Cs2IrBr6 (Fm-3m) was studied in r2SCAN+rVV10, where its E above hull equals 0.0 meV per atom, its E_coh equals 3.17 eV/atom, its DOS(E_F) equals 0.30 per eV per atom, its band-structure Sommerfeld coefficient γ_band equals 6.39 mJ/(mol K²), its density equals 5.30 g/cm³ and its formation enthalpy with spin-orbit coupling equals -1.186 eV/atom. Ti4MnAl3 (P4/mmm) (double counting: fixed, bands: r2scan, kelvin: 600) was studied in r2SCAN+DMFT at 600 K with a fixed double counting, where its magnetic-ion PDOS normalized to the total DOS at the poorer DMFT gap edge (0 when the gap is absent or determined by a wide band) equals 0.00 % and its electronic heat capacity coefficient by DMFT equals 28.0 mJ/(mol K²). NbNi14Si (P4/mmm) was studied in DFT-r2SCAN, where its E above hull equals 57 meV per atom, its E_coh equals 4.89 eV/atom, its DOS(E_F) equals 1.10 per eV per atom, its band-structure Sommerfeld coefficient γ_band equals 41.4 mJ/(mol K²) and its density equals 8.97 g/cm³. NiPt (P2/m) was studied in PBEsol+DMFT, where its linear specific heat coefficient γ equals 15.870 mJ/(mol K²). In the lab, Pt0.5Ni0.5 (alloy, disordered fcc, Fm-3m) shows a Sommerfeld coefficient of 12.81 mJ/(mol K²) (polycrystal, disordered, low-temperature specific heat). InGa2Sn (Cmcm) was studied in DFT-r2SCAN, where its E above hull equals 113 meV per atom, its E_coh equals 2.72 eV/atom, its DOS(E_F) equals 0.40 per eV per atom, its band-structure Sommerfeld coefficient γ_band equals 3.76 mJ/(mol K²), its density equals 6.73 g/cm³ and its formation enthalpy with spin-orbit coupling equals 0.114 eV/atom. Mn2Ir (Fd-3m) was studied in PBEsol+DMFT, where its linear specific heat coefficient γ equals 38.85 mJ/(mol K²). ZnSb (P-1) was studied in r2SCAN+rVV10, where its E above hull equals 27 meV per atom, its E_coh equals 2.27 eV/atom, its DOS(E_F) equals 0.07 per eV per atom, its band-structure Sommerfeld coefficient γ_band equals 0.34 mJ/(mol K²), its density equals 6.05 g/cm³ and its formation enthalpy with spin-orbit coupling equals -0.028 eV/atom. Experiment gives ZnSb (Pbca) a density of 6.41 g/cm³. Experiment gives ZnSb (rhombic, Pbca) a formation enthalpy of -19 kJ/mol (298 K). Within DFT-r2SCAN, Ti6CO2 (P-31m) is found to have a S_vib(50 K) of 5.4 J/(mol K), a S_vib(100 K) of 35.1 J/(mol K), a S_vib(200 K) of 113.4 J/(mol K), a S_vib(298 K) of 179.1 J/(mol K), a S_vib(600 K) of 318.6 J/(mol K) and a S_vib(1000 K) of 429.3 J/(mol K). YZr3N4 (Pm-3m) was studied in DFT-r2SCAN, where its wavenumber of the lowest-lying optical phonon at the Brillouin zone centre (negative if imaginary) equals 190.2 1/cm, its coefficient of linear expansion at 300 K averaged over the three principal axes equals 6.938 ×10⁻⁶ K⁻¹, its mean Gruneisen parameter ⟨γ⟩ (300 K) equals 1.863, its heat capacity at constant pressure (300 K) equals 163.68 J/(mol K) and its S(298.15 K) equals 155.84 J/(mol K). In2Ga2AlP5 (I-4m2) was studied in DFT-r2SCAN, where its coefficient of linear expansion at 300 K averaged over the three principal axes equals 4.156 ×10⁻⁶ K⁻¹, its mean Gruneisen parameter ⟨γ⟩ (300 K) equals 0.613, its heat capacity at constant pressure (300 K) equals 218.9 J/(mol K) and its S(298.15 K) equals 276.3 J/(mol K). Within PBEsol+DMFT, TaVZr2Se8 (P-1) is found to have a linear specific heat coefficient γ of 77.99 mJ/(mol K²). BiSb3Te6 (R3m) was studied in r2SCAN+rVV10, where its S_vib(50 K) equals 99 J/(mol K), its S_vib(100 K) equals 229 J/(mol K), its S_vib(200 K) equals 389 J/(mol K), its S_vib(298 K) equals 486 J/(mol K), its S_vib(600 K) equals 659 J/(mol K) and its S_vib(1000 K) equals 786 J/(mol K). Nb2Se3 (P21/m) was studied in DFT-PBEsol, where its wavenumber of the lowest-lying optical phonon at the Brillouin zone centre (negative if imaginary) equals 93.12 1/cm, its coefficient of linear expansion at 300 K averaged over the three principal axes equals 11.28 ×10⁻⁶ K⁻¹, its mean Gruneisen parameter ⟨γ⟩ (300 K) equals 1.489, its heat capacity at constant pressure (300 K) equals 120.00 J/(mol K) and its S(298.15 K) equals 162.20 J/(mol K). BaGaAl (P-6m2) was studied in DFT-r2SCAN, where its E above hull equals 16 meV per atom, its E_coh equals 3.26 eV/atom, its DOS(E_F) equals 0.46 per eV per atom, its band-structure Sommerfeld coefficient γ_band equals 3.30 mJ/(mol K²) and its density equals 4.34 g/cm³. Ti4NO (I41md) was studied in PBEsol+DMFT, where its linear specific heat coefficient γ equals 8.424 mJ/(mol K²). Ru3Co3Ni (I4mm) (-4.5% biaxial strain parallel to (001)) was studied in PBEsol+DMFT, where its linear specific heat coefficient γ equals 36.841 mJ/(mol K²). Within DFT-r2SCAN, ZrAg3In (Cmcm) is found to have an E above hull of 70 meV per atom, an E_coh of 3.44 eV/atom, a DOS(E_F) of 0.32 per eV per atom, a band-structure Sommerfeld coefficient γ_band of 3.80 mJ/(mol K²) and a density of 9.26 g/cm³. Within DFT-r2SCAN, reznitskyite (CaMgVO4F) is found to have an isochoric heat capacity C_V at T = 50 K of 20.8 J/(mol K), an isochoric heat capacity C_V at T = 100 K of 62.4 J/(mol K), an isochoric heat capacity C_V at T = 200 K of 120.8 J/(mol K), an isochoric heat capacity C_V at T = 298 K of 149.6 J/(mol K), an isochoric heat capacity C_V at T = 600 K of 182.4 J/(mol K) and an isochoric heat capacity C_V at T = 1000 K of 192.8 J/(mol K). Within DFT-r2SCAN, FeRuP2 (Pmc21) is found to have an E above hull of 27 meV per atom, an E_coh of 4.95 eV/atom, a DOS(E_F) of 0.33 per eV per atom, a band-structure Sommerfeld coefficient γ_band of 3.12 mJ/(mol K²) and a density of 7.34 g/cm³. Within DFT-r2SCAN, Hf2FeCoIr2Al2 (P-4m2) is found to have an E above hull of 30 meV per atom, an E_coh of 6.23 eV/atom, a DOS(E_F) of 0.13 per eV per atom, a band-structure Sommerfeld coefficient γ_band of 2.48 mJ/(mol K²), a density of 12.88 g/cm³ and a formation enthalpy with spin-orbit coupling of -0.791 eV/atom. KLaPdO3 (C2/m) was studied in DFT-r2SCAN, where its S_vib(50 K) equals 13.2 J/(mol K), its S_vib(100 K) equals 46.8 J/(mol K), its S_vib(200 K) equals 110.4 J/(mol K), its S_vib(298 K) equals 159.0 J/(mol K), its S_vib(600 K) equals 255.0 J/(mol K) and its S_vib(1000 K) equals 329.4 J/(mol K). Within DFT-r2SCAN, Ca2MgN2 (P21/c) is found to have a S_vib(50 K) of 4.0 J/(mol K), a S_vib(100 K) of 20.5 J/(mol K), a S_vib(200 K) of 63.0 J/(mol K), a S_vib(298 K) of 100.0 J/(mol K), a S_vib(600 K) of 178.5 J/(mol K) and a S_vib(1000 K) of 240.0 J/(mol K). The (110) surface of Ni4Cu5 (I4/mmm) (thickness t = 10.5 Å) was studied in PBEsol+DMFT, where its linear specific heat coefficient γ equals 155.79 mJ/(mol K²). LaPt2Al9 (I41/amd) was studied in DFT-r2SCAN, where its E above hull equals 75 meV per atom, its E_coh equals 4.59 eV/atom, its DOS(E_F) equals 0.27 per eV per atom, its band-structure Sommerfeld coefficient γ_band equals 7.8 mJ/(mol K²), its density equals 6.26 g/cm³ and its formation enthalpy with spin-orbit coupling equals -0.612 eV/atom. μ-Nb6Fe7 (R-3m) was studied in DFT-r2SCAN, where its E above hull equals 0.0 meV per atom, its E_coh equals 5.51 eV/atom, its DOS(E_F) equals 0.80 per eV per atom, its band-structure Sommerfeld coefficient γ_band equals 24.4 mJ/(mol K²) and its density equals 8.37 g/cm³. GeNbS2 (P63/mmc) was studied in DFT-r2SCAN, where its E above hull equals 134 meV per atom, its E_coh equals 4.86 eV/atom, its DOS(E_F) equals 0.29 per eV per atom, its band-structure Sommerfeld coefficient γ_band equals 2.72 mJ/(mol K²) and its density equals 4.87 g/cm³. UNI (P4/nmm) was studied in r2SCAN+rVV10, where its E above hull equals 0.0 meV per atom, its E_coh equals 5.72 eV/atom, its DOS(E_F) equals 0.48 per eV per atom, its band-structure Sommerfeld coefficient γ_band equals 3.39 mJ/(mol K²), its density equals 8.74 g/cm³ and its formation enthalpy with spin-orbit coupling equals -1.659 eV/atom. Within DFT-r2SCAN, Hf2TaSn (P4/mmm) is found to have an E above hull of 58 meV per atom, an E_coh of 6.22 eV/atom, a DOS(E_F) of 0.55 per eV per atom, a band-structure Sommerfeld coefficient γ_band of 5.20 mJ/(mol K²), a density of 13.21 g/cm³ and a formation enthalpy with spin-orbit coupling of -0.235 eV/atom. Within DFT-r2SCAN, Ba8RhAu4 (R-3m) is found to have an E above hull of 37 meV per atom, an E_coh of 3.26 eV/atom, a DOS(E_F) of 0.69 per eV per atom, a band-structure Sommerfeld coefficient γ_band of 21.2 mJ/(mol K²), a density of 5.85 g/cm³ and a formation enthalpy with spin-orbit coupling of -0.525 eV/atom. Within PBEsol+DMFT, La2NiSb (Pnma) is found to have a linear specific heat coefficient γ of 9.508 mJ/(mol K²). YCu6Al5 (Fddd) was studied in DFT-r2SCAN, where its E above hull equals 0.0 meV per atom, its E_coh equals 4.20 eV/atom, its DOS(E_F) equals 0.18 per eV per atom, its band-structure Sommerfeld coefficient γ_band equals 5.2 mJ/(mol K²) and its density equals 5.88 g/cm³. NbMnGe (P4/nmm) was studied in DFT-r2SCAN, where its E above hull equals 57 meV per atom, its E_coh equals 4.89 eV/atom, its DOS(E_F) equals 0.48 per eV per atom, its band-structure Sommerfeld coefficient γ_band equals 3.39 mJ/(mol K²) and its density equals 8.15 g/cm³.